First-principles data

GdCo2B2C (I4/mmm), (100) surface, 5.3 Å film by DFT-PBEsol => total magnetic moment per atom 1.16 μB per atom
Y₄C₂As (Cmcm, orthorhombic) by DFT-r2SCAN => compression modulus 98 GPa
AuBe5-type ZrNi₅ by DFT-PBEsol => lowest zone-center optical phonon frequency (negative if imaginary) 114.0 1/cm
KHBr₂ (R-3m, rhombohedral), uniaxially strained by -3.6% along [1-100] by DFT-PBEsol => volume 35.5 A^3/atom
Pb₁₅RhS₃₂ (C2, monoclinic) by DFT-HSE06 (remark: the magnetic order is undecided) => total magnetic moment per atom 0.01 μB per atom
Cs₂Li₂CoO₄ (P-1, triclinic) by r2SCAN+U => total magnetic moment per atom 0.00 μB per atom
potassium hexafluorotechnetate(IV) (P-3m1, trigonal) by r2SCAN shifted to the HSE06 gap => long-wavelength index of refraction 1.54, high-frequency dielectric constant 2.37, 589 nm refractive index 1.55, static electronic birefringence 0.027, birefringence at 589 nm 0.028, Abbe number V_d 60
YbOs₂Al₁₀ (Cmcm, orthorhombic) by DFT-r2SCAN => ytterbium 5d density of states at the Fermi energy per eV per ytterbium atom 0.35, ytterbium 4f density of states at the Fermi energy per eV per ytterbium atom 1.40, osmium 5d density of states at the Fermi energy per eV per osmium atom 0.44, aluminum 3p density of states at the Fermi energy per eV per aluminum atom 0.22
HgBeS₂ (Cm, monoclinic) by DFT-r2SCAN => average electron effective mass 0.24 mₑ
CaTi₄O₈ (P-1, triclinic) by r2SCAN+U shifted to the HSE06 gap => calculated absorption edge offset above E_g 0.15 eV, direct absorption onset at α = 10 μm⁻¹ 2.34 eV, linear absorption coefficient (direct transitions, 589 nm) 8.0 per μm, limiting efficiency of a 0.5-micrometre-thick solar cell based on the direct absorption spectrum 23.6 %
defect chalcopyrite zinc gallium selenide, Se-site vacancy by r2SCAN with HSE06 band edges => transition level ε(2+/0) measured from the VBM 0.85 eV, transition level ε(2+/0) measured down from the CBM 1.67 eV, transition level ε(0/2−) measured from the VBM 2.06 eV, transition level ε(0/2−) measured down from the CBM 0.46 eV
Sr₄SiGeO₈ (F222, orthorhombic) by DFT-PBEsol => ΔH_f -2.84 eV atom⁻¹
beta-MoB2 (R-3m), Mn substituting for Mo, 1 in 8 by optB88-vdW (remark: doubtful: it includes the strain energy of another functional's geometry) => ΔE_sub 0.68 eV
Ba₄RhAsI₂ (P2/m, monoclinic) by r2SCAN+rVV10 => average electron effective mass 0.58 mₑ
Sc₄Ru₂Zn (R-3m, rhombohedral) by DFT-r2SCAN => electron occupation of the 3d subshell per scandium atom 1.9, occupied Sc 3d band center relative to the Fermi level -1.74 eV, electron occupation of the 4d subshell per ruthenium atom 7.7, occupied Ru 4d band center relative to the Fermi level -2.00 eV, electron occupation of the 3d subshell per zinc atom 9.9, occupied Zn 3d band center relative to the Fermi level -7.45 eV
RbV₃O₈ (P2₁/m, monoclinic) by DFT-r2SCAN => elastic shear modulus 17.0 GPa, E 43.4 GPa, Poisson ratio 0.27, density ρ 3.66 g/cc, inverse volume compressibility 28.1 GPa, universal anisotropy factor A_U 6.3